[DFT (r2SCAN)] CuPd2La (112) (I4/mmm): work function = 3.04 eV
[r2SCAN+U] KTl4Np3O12 (I4/mmm): magnetic moment = 0.00 μB/atom
[DFT (r2SCAN)] Zn3AuY2 (Fmmm): mean Bader basin volume (Y) = 16.0 Å³, mean Bader basin volume (Au) = 28.7 Å³, mean Bader basin volume (Zn) = 20.3 Å³
[r2SCAN+rVV10] SnMgCu2Te4 (I-42m): vibrational free energy (50 K) = 23 meV/atom, vibrational free energy (100 K) = 16 meV/atom, vibrational free energy (200 K) = -10 meV/atom, vibrational free energy (298 K) = -48 meV/atom, vibrational free energy (600 K) = -207 meV/atom, vibrational free energy (1000 K) = -478 meV/atom